[PBE+D3(BJ)] TaWS₂Se₂ (P3m1): volume of the unit cell = 115.8 Å³, number of formula units Z = 1